r2SCAN predicts that Ruddlesden–Popper Sr4Cr3O10 has a unit cell volume of 402.2 Å³ and a number of atoms in the cell of 34.
PET-OMAD-S (machine-learned potential) predicts that Ga3AlN3As (space group Cm) has a unit-cell volume (Z = 2) of 214.8 Å³ and a volume per atom of 13.42 Å³.
PET-OMAD-S (machine-learned potential) predicts that SrCaAg2 (space group P4/mmm, no. 123) has a unit-cell volume of 104.8 Å³ and a number of formula units Z of 1.
HSE06+D3 gives C6Br4O6Ru2 (space group C2/m) a unit cell volume of 730.9 Å³ and a number of atoms in the cell of 36.